Calculated properties

Compound  Space group  Theory  Unit-cell volume [Å³]  Number of formula units Z
GeSi5  P3m1  PET-OMAD-S (machine-learned potential)  122.5  1